Simulation summary

compound, space group, method, result
PaTa3O10, "Fddd, #70", r²SCAN, unit cell volume (Z = 8) 1518 Å³; volume per atom 13.55 Å³
Zn2SSe, Pmn21, revPBE, volume of the unit cell 184.9 Å³; number of formula units Z 2